formula & space group & system & theory & remark & mean electron effective mass [m_e] \\
\hline
HgBrCl & P2$_{1}$/m, #11 & - & r²SCAN+rVV10 & - & 0.40 \\
hexagonal K$_{3}$Bi & P6$_{3}$/mmc, #194 & at 2 GPa & DFT (PBEsol) & doubtful: the gap is so narrow that the bands may be inverted & 0.07 \\
C$_{2}$H$_{6}$NaO$_{3}$PSe & P2$_{1}$/c, #14 & - & r²SCAN+rVV10 & - & 2.30 \\
Tl2MnZr2S6 & C2/m & - & r²SCAN+rVV10 & - & 1.00 \\
Li$_{2}$VO$_{2}$(PO$_{4}$) & Pna2$_{1}$, #33 & - & r2SCAN meta-GGA & - & 10.00 \\
Ni$_{2}$HTeO$_{6}$ & P1, #1 & - & r²SCAN+U & - & 6.70 \\
GaC$_{3}$NH$_{12}$ & R3m, #160 & - & r²SCAN+rVV10 & - & 2.30 \\
C9H13Cl2N3O & P-1 & - & r²SCAN+rVV10 & - & 6.80 \\